Computed values

TASK run on Au2MgSiSe2Te2 [C2, no. 5] finished: reciprocal of the direction-averaged inverse hole effective mass = 0.675 m_0
DFT-r2SCAN run on MgSb2O4 [P42/mbc], temperature: 300 finished: largest eigenvalue of κ_lat (r2SCAN, phonon BTE, T = 300 K) = 6.43 W/(m K), average lattice thermal conductivity κL at 300 K without isotope scattering (Boltzmann transport equation, r2SCAN) = 4.64 W/(m K), 4-phonon to total scattering rate ratio for heat-carrying modes (phonon BTE, r2SCAN, 300 K) = 12.4 %, phonon MFP at 50% of cumulative κL at 300 K from the Boltzmann transport equation with r2SCAN = 31.0 nm, κL along a at 300 K (BTE, r2SCAN) = 3.63 W/(m K), κ_lat,b (300 K, BTE, r2SCAN) = 3.63 W/(m K)
DFT-HSE06 run on HfSnO4 [Pmmm, no. 47] finished: calculated Eg (direct) = 3.797 eV
r2SCAN+U run on CaVF6 [C2/m] finished: Curie point temperature = 0.78 K, TMF = 1.0 K, Weiss temperature θW = 1.0 K, magnon bandwidth = 0.90 meV, spin-wave exchange stiffness D = 2.6 meV Å², exchange stiffness = 0.01 pJ/m
DFT-r2SCAN run on Ag2GaBS4 [I-4, no. 82] finished: root mean square displacement (RMSD) of boron atoms along a single axis at 0 K = 6.0 pm, root mean square displacement (RMSD) of boron atoms along a single axis at 300 K = 9.4 pm, root mean square displacement (RMSD) of sulfur atoms along a single axis at 0 K = 5.1 pm, root mean square displacement (RMSD) of sulfur atoms along a single axis at 300 K = 10.3 pm, root mean square displacement (RMSD) of gallium atoms along a single axis at 0 K = 4.3 pm, root mean square displacement (RMSD) of gallium atoms along a single axis at 300 K = 9.7 pm
DFT-r2SCAN run on LaPtGa3 [I-4m2, no. 119] finished: PDOS(EF) of lanthanum 5d orbitals per eV per atom of La = 0.62, PDOS(EF) of lanthanum 4f orbitals per eV per atom of La = 0.084, PDOS(EF) of platinum 5d orbitals per eV per atom of Pt = 0.29, PDOS(EF) of gallium 4s orbitals per eV per atom of Ga = 0.032, PDOS(EF) of gallium 4p orbitals per eV per atom of Ga = 0.26
DFT-r2SCAN run on Ba2CuPtO6 [P-3m1, no. 164] finished: modulus of the Cu atomic spin moment with SO coupling = 0.74 Bohr magnetons
r2SCAN+rVV10 run on α-Pt2Si(112) on cubic barium stannate (100) finished: shortest interatomic distance across the interface = 1.77 Å, dipole-induced potential shift at the interface = 0.739 eV
DFT-r2SCAN run on Na3Gd(CO3)3 [Ama2, no. 40] finished: K/μ = 2.10, P-wave velocity VP = 5.66 km/s, speed of sound (transverse waves) = 3.05 km/s, Debye velocity = 3.41 km/s, θ_Debye = 443 K, minimum lattice contribution to the thermal conductivity = 1.2 W/(m K)
DFT-r2SCAN run on LaRhCN [P4/nmm] finished: free-carrier plasma frequency = 4.32 eV, vF,rms = 5.67 ×10⁵ m/s, ρ0λ product = 15.6 ×10⁻¹⁶ Ω m², smallest intraband plasma frequency = 4.26 eV, largest principal value of ωp = 4.34 eV, product of resistivity and electron mean free path along the most favourable axis = 15.3 ×10⁻¹⁶ Ω m²
DFT-r2SCAN run on Y3RuSn3 [C2/m, no. 12] finished: enthalpy of formation = -0.73 eV per atom
r2SCAN+rVV10 run on YTe2Se [Cmcm] finished: unscreened Drude plasma energy = 6.58 eV, minimum Drude plasma frequency over polarization directions = 0.36 eV, lowest plasmon energy = 16.86 eV, quasi-static Q_LSPR (−ε1/ε2) at 633 nm = 1.9, solar energy absorption of an opaque layer = 39 %
DFT-r2SCAN run on Ba2ZnSe3 [Pnma, no. 62] finished: elongation of the equilibrium crystal habit = 1.16, flatness of the equilibrium crystal shape = 1.04, fractional area of the dominant set of symmetry-equivalent faces on the Wulff polyhedron = 44 %, mean surface energy of the equilibrium morphology = 0.421 J/m2, E_f of a 5 nm nanoparticle = -1.775 eV per atom, equilibrium morphology sphericity = 0.89
r2SCAN+rVV10 run on Na2Se2 [P63/mmc], (10-10) surface, ending in Na (out of NaSe2) over 2 Se (out of NaSe2) and 2 Na, from the bulk band edges finished: surface ionisation energy = 3.45 eV
r2SCAN with HSE06 band edges run on barium hexafluorohafnate [Cmme, no. 67], F_i center, in the growth that favours it most finished: defect formation energy at mid-gap = -0.57 eV
DFT-PBEsol run on ordered Si2.5Ge1.5C [R3m, no. 160], +4.5% shear strain between [11-20] and [1-100] finished: D(E) averaged from about 0.2 eV below to about 0.2 eV above EF = 0.167 states/eV per atom, strain energy = 4.651 meV/atom, σ_shear = 2.088 GPa
DFT-r2SCAN run on Pt2Zn4GaAl [P-6m2, no. 187] finished: real part of the dielectric constant at a wavelength of 633 nm = 5.3, absorptive part ε2 of the complex permittivity for 633 nm light = 16
DFT-r2SCAN run on Sc14HfTi [Amm2] finished: on-site magnetic moment m_Hf = 0.04 Bohr magnetons, on-site magnetic moment m_Ti = -0.78 Bohr magnetons
r2SCAN shifted to the HSE06 gap run on RaGa2O4 [P6322, no. 182] finished: long-wavelength refractive index = 1.76, electronic contribution to the dielectric constant = 3.10, refractive index n (λ = 589 nm) = 1.79, long-wavelength birefringence = 0.020, birefringence Δn at 589 nm = 0.022, Abbe no. = 40
DFT-HSE06 run on chalcopyrite CuGaTe2 [I-42d], on the r2SCAN+rVV10 structure finished: calculated lowest direct bandgap = 1.39 eV [lab value: band gap = 1.23 eV (chalcopyrite)]
DFT-r2SCAN run on ordered Mg0.5Zn0.5S [Pmc21, no. 26], at 600 K finished: lattice thermal conductivity along the a axis within a single 100 nm grain = 4.8 W/(m K), lattice thermal conductivity κL of an individual 100 nm crystallite along the b axis = 3.1 W/(m K), κL ∥ c (within one 100 nm grain) = 3.6 W/(m K)
r2SCAN+rVV10 run on HgTl2Te [R-3m, no. 166] finished: me* (DOS) = 0.52 m_0, effective density of states in the conduction band at 300 K = 9.4e+18 cm^-3, ΔE to next CB = 0.25 eV, hole mass = 0.21 m_0, hole DOS effective mass = 0.23 m_0, Nv at 300 K = 2.7e+18 cm^-3
DFT-r2SCAN run on ScPd3Sn(110) [Cmcm, no. 63] finished: specific surface energy = 1.28 J/m2
MVS run on α-silver gallium oxide [R-3m, no. 166], +2.25% biaxial strain in the (0001) plane, other dimensions held (remark: doubtful) finished: reciprocal of the direction-averaged inverse hole effective mass = 1.172 m_0
r2SCAN shifted to the HSE06 gap run on TaSbO4 [Pnna, no. 52] finished: refractive index along the a axis at 589 nm = 2.38, refractive index at 589 nm for light polarized along b = 2.29, index of refraction for c-polarized light (589 nm) = 2.27 [lab value: TaSbO4 (stibiotantalite, Pna21): refractive index = 2.374 (at 589 nm, least principal value, natural mineral), refractive index = 2.37 (at 589 nm, least principal value)]
r2SCAN+rVV10 run on Pd3CrTe8 [C2/m, no. 12] finished: modulus of the Cr atomic spin moment with SO coupling = 3.02 Bohr magnetons
DFT-r2SCAN run on Hf3Ge2 [P4/mbm, no. 127] finished: D(E) averaged from about 0.4 eV below to about 0.4 eV above EF = 0.600 states/eV per atom
MACE-MPA-0 (machine-learned potential) run on CaZn2Al2 [P4/mmm] finished: enthalpy of formation = -0.26 eV per atom
DFT-r2SCAN run on B2 ruthenium aluminide finished: RMS Fermi speed = 0.65 ×10⁶ m/s, ħω_ln = 20 meV, root-mean-square phonon energy ħω_2 weighted by electron–phonon coupling = 23 meV, electron-phonon coupling constant λ times mean square phonon energy = 200 meV², phonon energy ħω where cumulative λ(ω) reaches λ/2 = 18 meV, energy of the highest-frequency phonon mode = 45 meV
MEAM (force field) run on cubic Laves phase TiCo2, +3% biaxial strain in the (110) plane, other dimensions held finished: lowest q = 0 optical phonon frequency ν_opt (minus sign if imaginary) = 86.98 1/cm
PET-MAD-S 1.6+D3(BJ) (machine-learned potential) run on CsLiMgTe2 [I-4m2, no. 119] finished: elastic stiffness constant C44 = 12.63 GPa, Poisson's ratio (Voigt–Reuss–Hill average) = 0.225, isotropic aggregate VP = 3.051 km/s, S-wave velocity of the polycrystalline material = 1.817 km/s, elastic-constant Debye temperature TD = 187.2 K
PBE0 run on 2H-aluminum nitride, Ca_Al–Si_Al pair finished: binding energy Eb (Ca_Al⁺¹ + Si_Al⁺¹ ⇌ (Ca_Al–Si_Al)⁺², positive if bound) = -0.08 eV, binding energy Eb (Ca_Al⁰ + Si_Al⁺¹ ⇌ (Ca_Al–Si_Al)⁺¹, positive if bound) = 0.35 eV, binding energy Eb (Ca_Al⁻¹ + Si_Al⁺¹ ⇌ (Ca_Al–Si_Al)⁰, positive if bound) = 0.69 eV